Simulation summary

a fit to the RPA's screening (on r2SCAN's bands) gives Ca2HfO4 (Pbam, No. 55) a range-separation parameter of 1.44 Å⁻¹.